At the HSE06 level, S(Si) in triclinic Ag10Si3S11 [P-1, #2] (lattice site 2i, frac. coords [0.3, 0.51, 0.3]) shows an acceptor ionization energy (0/1-) of 0.73 eV and a (0/1-) charge transition level below the CBM of 1.28 eV.